{"formula": "Mo9O26", "sg": "No. 13", "xc": "r2SCAN+U", "net magnetic moment per magnetic atom with unconstrained spin directions [μB]": 0.00}